Simulation summary

Bi2La5O12 (C2/m, No. 12) | r2SCAN meta-GGA | reflectance (450 nm) 16 % | reflectance (550 nm) 15 % | reflectance (633 nm) 14 % | reflectance (650 nm) 13 %
GaP(100) (F-43m) with a LaMg2(100) (Fd-3m) overlayer | r2SCAN+rVV10 with HSE06 band edges (remark: this method failed a lab check: a barrier's change between two metals on one substrate) | electron barrier 1.16 eV | hole barrier 1.05 eV
B6TaV4 (Cmmm, No. 65) | r2SCAN meta-GGA | colour CIELAB (L*) 77 | colour CIELAB (a*) 1 | colour CIELAB (b*) 3 | colour CIELAB (C*) 3
F7NaRb2Zn2 (I4/mmm, No. 139) | r2SCAN shifted to the HSE06 gap | refractive index at long wavelengths 1.45 | electronic permittivity 2.11 | refractive index at 589 nm 1.46 | birefringence at long wavelengths 0.000 | birefringence at 589 nm 0.000 | Abbe number 95
O6Pt2Sr (P-31m, No. 162), T/K = 600 | r2SCAN meta-GGA (remark: metallic, and in good metals electrons carry most of the heat; the lattice part leaves out scattering by electrons, so may be too high) | lattice thermal conductivity within one 100 nm grain (a) 3.7 W/(m K) | lattice thermal conductivity within one 100 nm grain (b) 3.7 W/(m K) | lattice thermal conductivity within one 100 nm grain (c) 1.3 W/(m K)
Hf2In3Mg3 (Pmmm, No. 47) | r2SCAN meta-GGA | formation energy -0.19 eV/atom
Ti2NiGa2 (P4/mbm) | r2SCAN meta-GGA | states at the Fermi level per eV per atom of its element (Ti 3d) 0.82 | states at the Fermi level per eV per atom of its element (Ni 3d) 0.36 | states at the Fermi level per eV per atom of its element (Ga 4s) 0.017 | states at the Fermi level per eV per atom of its element (Ga 4p) 0.12
AuBMg2S4 (I-42m, No. 121) | HSE06 hybrid DFT | magnetic moment 0.00 μB/atom